We ran DFT (r2SCAN) on hexagonal Nb2Mo7C6O2N2 (P63/mmc, #194) and found that its formation enthalpy is -0.7 eV/atom.
When cubic Fe13Ge3 (Pm-3m, #221) (+1.5% uniaxial strain along [110]) is calculated with DFT (PBEsol), the calculated electronic band gap is 0.0 eV.